Calculated properties

Mn₂Ni₉Zn in P4/mmm
functional: r2SCAN
reflectance dip wavelength: 740 nm
reflectance at the dip minimum: 57 %